DFT results

Q: What does r²SCAN give for RbNa3Li12Si4O16 in I4/m?
A: The molar heat capacity at constant volume at 50 K is 68 J/(mol K), the molar heat capacity at constant volume at 100 K is 220 J/(mol K), the molar heat capacity at constant volume at 200 K is 472 J/(mol K), the molar heat capacity at constant volume at 298 K is 626 J/(mol K), the molar heat capacity at constant volume at 600 K is 806 J/(mol K) and the molar heat capacity at constant volume at 1000 K is 860 J/(mol K).

Q: What does r²SCAN give for O6 Sr1 Te1 Zr1 in P-31c?
A: The molar heat capacity at constant volume at 50 K is 31.5 J/(mol K), the molar heat capacity at constant volume at 100 K is 72.0 J/(mol K), the molar heat capacity at constant volume at 200 K is 133.2 J/(mol K), the molar heat capacity at constant volume at 298 K is 169.2 J/(mol K), the molar heat capacity at constant volume at 600 K is 207.0 J/(mol K) and the molar heat capacity at constant volume at 1000 K is 217.8 J/(mol K).

Task: estimate the r²SCAN result for As1 Ca1 Pt1 in I4_1md.
Answer: molar heat capacity at constant volume at 50 K 30.0 J/(mol K), molar heat capacity at constant volume at 100 K 54.0 J/(mol K), molar heat capacity at constant volume at 200 K 68.1 J/(mol K), molar heat capacity at constant volume at 298 K 71.7 J/(mol K), molar heat capacity at constant volume at 600 K 74.1 J/(mol K) and molar heat capacity at constant volume at 1000 K 74.4 J/(mol K)

Q: What does r2SCAN+rVV10 give for alpha-Ce(SO4)2·4H2O?
A: The molar heat capacity at constant volume at 50 K is 60 J/(mol K), the molar heat capacity at constant volume at 100 K is 133 J/(mol K), the molar heat capacity at constant volume at 200 K is 237 J/(mol K), the molar heat capacity at constant volume at 298 K is 310 J/(mol K), the molar heat capacity at constant volume at 600 K is 423 J/(mol K) and the molar heat capacity at constant volume at 1000 K is 483 J/(mol K).

Q: What does r²SCAN give for Ag1 N2 P1 in I-42d?
A: The molar heat capacity at constant volume at 50 K is 15.6 J/(mol K), the molar heat capacity at constant volume at 100 K is 29.6 J/(mol K), the molar heat capacity at constant volume at 200 K is 50.8 J/(mol K), the molar heat capacity at constant volume at 298 K is 66.0 J/(mol K), the molar heat capacity at constant volume at 600 K is 86.8 J/(mol K) and the molar heat capacity at constant volume at 1000 K is 94.4 J/(mol K).

Task: estimate the r²SCAN result for L12 Ag3In.
Answer: molar heat capacity at constant volume at 50 K 56.4 J/(mol K), molar heat capacity at constant volume at 100 K 84.8 J/(mol K), molar heat capacity at constant volume at 200 K 95.6 J/(mol K), molar heat capacity at constant volume at 298 K 98.0 J/(mol K), molar heat capacity at constant volume at 600 K 99.2 J/(mol K) and molar heat capacity at constant volume at 1000 K 99.6 J/(mol K)

Q: What does r²SCAN give for Li6Gd(BO3)3 in P21/c?
A: The molar heat capacity at constant volume at 50 K is 32 J/(mol K), the molar heat capacity at constant volume at 100 K is 110 J/(mol K), the molar heat capacity at constant volume at 200 K is 236 J/(mol K), the molar heat capacity at constant volume at 298 K is 310 J/(mol K), the molar heat capacity at constant volume at 600 K is 408 J/(mol K) and the molar heat capacity at constant volume at 1000 K is 446 J/(mol K).

Task: estimate the r2SCAN+rVV10 result for antifluorite dipotassium selenide (K2Se) in Fm-3m.
Answer: molar heat capacity at constant volume at 50 K 37.2 J/(mol K), molar heat capacity at constant volume at 100 K 61.2 J/(mol K), molar heat capacity at constant volume at 200 K 71.1 J/(mol K), molar heat capacity at constant volume at 298 K 73.2 J/(mol K), molar heat capacity at constant volume at 600 K 74.4 J/(mol K) and molar heat capacity at constant volume at 1000 K 74.7 J/(mol K)

Task: estimate the r²SCAN result for Cu1 K1 S3 Zr1 in Cmcm.
Answer: molar heat capacity at constant volume at 50 K 40.2 J/(mol K), molar heat capacity at constant volume at 100 K 86.4 J/(mol K), molar heat capacity at constant volume at 200 K 126.0 J/(mol K), molar heat capacity at constant volume at 298 K 138.0 J/(mol K), molar heat capacity at constant volume at 600 K 146.4 J/(mol K) and molar heat capacity at constant volume at 1000 K 148.8 J/(mol K)

Task: estimate the r2SCAN+U result for Mg2VO3 in Immm.
Answer: molar heat capacity at constant volume at 50 K 3.6 J/(mol K), molar heat capacity at constant volume at 100 K 28.2 J/(mol K), molar heat capacity at constant volume at 200 K 84.0 J/(mol K), molar heat capacity at constant volume at 298 K 112.2 J/(mol K), molar heat capacity at constant volume at 600 K 138.6 J/(mol K) and molar heat capacity at constant volume at 1000 K 145.8 J/(mol K)

Q: What does r2SCAN+U give for CrReO4 in C2/m?
A: The molar heat capacity at constant volume at 50 K is 8.4 J/(mol K), the molar heat capacity at constant volume at 100 K is 32.4 J/(mol K), the molar heat capacity at constant volume at 200 K is 78.0 J/(mol K), the molar heat capacity at constant volume at 298 K is 106.2 J/(mol K), the molar heat capacity at constant volume at 600 K is 135.6 J/(mol K) and the molar heat capacity at constant volume at 1000 K is 144.6 J/(mol K).

Q: What does r²SCAN give for Na4SnS4 in P-421c?
A: The molar heat capacity at constant volume at 50 K is 62.1 J/(mol K), the molar heat capacity at constant volume at 100 K is 136.8 J/(mol K), the molar heat capacity at constant volume at 200 K is 192.6 J/(mol K), the molar heat capacity at constant volume at 298 K is 208.8 J/(mol K), the molar heat capacity at constant volume at 600 K is 220.5 J/(mol K) and the molar heat capacity at constant volume at 1000 K is 223.2 J/(mol K).

Task: estimate the r2SCAN+rVV10 result for Cu3 Rb1 Se2 in P-3m1.
Answer: molar heat capacity at constant volume at 50 K 71.4 J/(mol K), molar heat capacity at constant volume at 100 K 111.0 J/(mol K), molar heat capacity at constant volume at 200 K 136.2 J/(mol K), molar heat capacity at constant volume at 298 K 142.8 J/(mol K), molar heat capacity at constant volume at 600 K 148.2 J/(mol K) and molar heat capacity at constant volume at 1000 K 148.8 J/(mol K)

Q: What does r²SCAN give for Ag1 F5 Ti1 in C2/c?
A: The molar heat capacity at constant volume at 50 K is 49.0 J/(mol K), the molar heat capacity at constant volume at 100 K is 86.8 J/(mol K), the molar heat capacity at constant volume at 200 K is 128.1 J/(mol K), the molar heat capacity at constant volume at 298 K is 147.7 J/(mol K), the molar heat capacity at constant volume at 600 K is 166.6 J/(mol K) and the molar heat capacity at constant volume at 1000 K is 171.5 J/(mol K).

Q: What does r2SCAN+U+rVV10 give for nickel hexafluoroantimonate (NiSb2F12) in P-1?
A: The molar heat capacity at constant volume at 50 K is 61 J/(mol K), the molar heat capacity at constant volume at 100 K is 147 J/(mol K), the molar heat capacity at constant volume at 200 K is 249 J/(mol K), the molar heat capacity at constant volume at 298 K is 300 J/(mol K), the molar heat capacity at constant volume at 600 K is 351 J/(mol K) and the molar heat capacity at constant volume at 1000 K is 366 J/(mol K).

Q: What does r²SCAN give for Sr2CuO3 in Immm?
A: The molar heat capacity at constant volume at 50 K is 21.6 J/(mol K), the molar heat capacity at constant volume at 100 K is 63.0 J/(mol K), the molar heat capacity at constant volume at 200 K is 109.8 J/(mol K), the molar heat capacity at constant volume at 298 K is 128.4 J/(mol K), the molar heat capacity at constant volume at 600 K is 144.0 J/(mol K) and the molar heat capacity at constant volume at 1000 K is 147.6 J/(mol K).

Q: What does r²SCAN give for Cr4 Se8 Sn1 in F-43m?
A: The molar heat capacity at constant volume at 50 K is 92 J/(mol K), the molar heat capacity at constant volume at 100 K is 203 J/(mol K), the molar heat capacity at constant volume at 200 K is 283 J/(mol K), the molar heat capacity at constant volume at 298 K is 304 J/(mol K), the molar heat capacity at constant volume at 600 K is 320 J/(mol K) and the molar heat capacity at constant volume at 1000 K is 322 J/(mol K).

Task: estimate the r²SCAN result for half-Heusler TiPdSn in F-43m.
Answer: molar heat capacity at constant volume at 50 K 18.9 J/(mol K), molar heat capacity at constant volume at 100 K 46.2 J/(mol K), molar heat capacity at constant volume at 200 K 65.4 J/(mol K), molar heat capacity at constant volume at 298 K 70.5 J/(mol K), molar heat capacity at constant volume at 600 K 73.8 J/(mol K) and molar heat capacity at constant volume at 1000 K 74.4 J/(mol K)

Q: What does r2SCAN+rVV10 give for CsCeS2 in R-3m?
A: The molar heat capacity at constant volume at 50 K is 38.8 J/(mol K), the molar heat capacity at constant volume at 100 K is 70.0 J/(mol K), the molar heat capacity at constant volume at 200 K is 90.0 J/(mol K), the molar heat capacity at constant volume at 298 K is 95.2 J/(mol K), the molar heat capacity at constant volume at 600 K is 98.4 J/(mol K) and the molar heat capacity at constant volume at 1000 K is 99.2 J/(mol K).

Task: estimate the r2SCAN+rVV10 result for barium aluminum sulfide (BaAl2S4) in P4/nbm.
Answer: molar heat capacity at constant volume at 50 K 38.5 J/(mol K), molar heat capacity at constant volume at 100 K 82.6 J/(mol K), molar heat capacity at constant volume at 200 K 130.9 J/(mol K), molar heat capacity at constant volume at 298 K 151.2 J/(mol K), molar heat capacity at constant volume at 600 K 168.0 J/(mol K) and molar heat capacity at constant volume at 1000 K 172.2 J/(mol K)

Task: estimate the r²SCAN result for H6 Na3 Rh1 in Pnma.
Answer: molar heat capacity at constant volume at 50 K 34 J/(mol K), molar heat capacity at constant volume at 100 K 74 J/(mol K), molar heat capacity at constant volume at 200 K 112 J/(mol K), molar heat capacity at constant volume at 298 K 139 J/(mol K), molar heat capacity at constant volume at 600 K 190 J/(mol K) and molar heat capacity at constant volume at 1000 K 220 J/(mol K)

Q: What does r2SCAN+rVV10 give for Mg4Te3Se in R3m?
A: The molar heat capacity at constant volume at 50 K is 70.4 J/(mol K), the molar heat capacity at constant volume at 100 K is 124.8 J/(mol K), the molar heat capacity at constant volume at 200 K is 172.0 J/(mol K), the molar heat capacity at constant volume at 298 K is 186.4 J/(mol K), the molar heat capacity at constant volume at 600 K is 196.0 J/(mol K) and the molar heat capacity at constant volume at 1000 K is 198.4 J/(mol K).

Q: What does r²SCAN give for Er2Be2GeO7 in P-421m?
A: The molar heat capacity at constant volume at 50 K is 29 J/(mol K), the molar heat capacity at constant volume at 100 K is 78 J/(mol K), the molar heat capacity at constant volume at 200 K is 154 J/(mol K), the molar heat capacity at constant volume at 298 K is 203 J/(mol K), the molar heat capacity at constant volume at 600 K is 265 J/(mol K) and the molar heat capacity at constant volume at 1000 K is 286 J/(mol K).

Q: What does r²SCAN give for Cl1 H2 O2 Sm1 in Pnma?
A: The molar heat capacity at constant volume at 50 K is 19.8 J/(mol K), the molar heat capacity at constant volume at 100 K is 46.8 J/(mol K), the molar heat capacity at constant volume at 200 K is 81.6 J/(mol K), the molar heat capacity at constant volume at 298 K is 100.8 J/(mol K), the molar heat capacity at constant volume at 600 K is 123.0 J/(mol K) and the molar heat capacity at constant volume at 1000 K is 131.4 J/(mol K).